r²SCAN gives CoW2 (I4/mcm) a unit-cell volume of 167.3 Å³ and a number of atoms in the cell of 12.
r2SCAN+rVV10 predicts that As2CdRa2 (Ibam) has a unit cell volume (20 atoms) of 690.2 Å³.
PET-MAD-S 1.6 (machine-learned potential) predicts that Hf3Zr4N7 (Immm) has a volume of the unit cell (28 atoms) of 334.4 Å³ and a volume per atom of 11.94 Å³.
r²SCAN predicts that NiPdSi (P-62m) has a unit cell volume of 111.9 Å³ and a number of atoms in the cell of 9.
GGA-PBEsol predicts that AgCu2Al (R3m) has a cell volume V (hexagonal axes, 24 atoms) of 323.4 Å³ and a volume per atom of 13.47 Å³.
HSE predicts that As4Ir4Se3Te (R3) has a cell volume (hexagonal axes) of 649.1 Å³ and a number of formula units Z of 3.
HSE gives KCP (Cc) a unit cell volume (Z = 4) of 383.4 Å³.
PET-MAD-S 1.6 (machine-learned potential) predicts that AsGa5InP5 (P3m1) has a unit-cell volume (Z = 1) of 257.9 Å³ and a volume per atom of 21.49 Å³.